DFT results

We ran r2SCAN on TiTa3 in P4/mmm and found that its ħω_p (intraband, unscreened) is 6.25 eV, its smallest principal Drude plasma energy ħω_p is 6.13 eV, its lowest plasmon energy is 13.86 eV, its localized surface plasmon resonance quality factor −ε1/ε2 at 633 nm is 0.75, its solar absorptance of an opaque sample is 34 % and its visible light transmission (VLT) through a 10 nm film is 46 %.
When Rh4InBi12 in Im-3 is calculated with r²SCAN+rVV10, the ħω_p (intraband, unscreened) is 2.59 eV, the lowest plasmon energy is 13.95 eV, the localized surface plasmon resonance quality factor −ε1/ε2 at 633 nm is 0.03, the solar absorptance of an opaque sample is 38 %, the visible light transmission (VLT) through a 10 nm film is 13 % and the mean imaginary part of the interband dielectric function from 800 to 2500 nm is 41.
When Rh3Te4 in C2/m is calculated with r2SCAN, the ħω_p (intraband, unscreened) is 3.60 eV, the smallest principal Drude plasma energy ħω_p is 3.05 eV, the lowest plasmon energy is 20.06 eV, the localized surface plasmon resonance quality factor −ε1/ε2 at 633 nm is 0.11, the solar absorptance of an opaque sample is 45 % and the visible light transmission (VLT) through a 10 nm film is 29 %.
When Ca2Rh2Sn in Immm is calculated with r2SCAN, the ħω_p (intraband, unscreened) is 4.60 eV, the smallest principal Drude plasma energy ħω_p is 3.27 eV, the lowest plasmon energy is 11.16 eV, the solar absorptance of an opaque sample is 45 %, the visible light transmission (VLT) through a 10 nm film is 34 % and the width of the photon-energy range with hyperbolic dispersion is 0.00 eV.